* Mo$_3$Ge$_2$Si$_4$ (space group C222, no. 21): r2SCAN conventional cell volume 249.7 Å³, number of formula units Z 2, volume per atom 13.87 Å³